First-principles data

compound, symmetry, method, result
orthorhombic Co4Nb3B5C2, Cmcm, DFT (PBE), cell volume V 520.8 Å³; number of formula units Z 4
Ti2Pb3, Fdd2, DFT (PBEsol), cell volume V (40 atoms) 913.6 Å³
alpha-Bi2O5Se, -, r2SCAN+rVV10, cell volume V (64 atoms) 1007 Å³
Mg3NbO4, Cmmm, SevenNet-0 (machine-learned potential), cell volume V 163.6 Å³; number of formula units Z 2